Computed values

r2SCAN run on Ga3AlN4 [Pm], neutral N vacancy finished: vacancy-induced change in total magnetic moment = 1 μ_B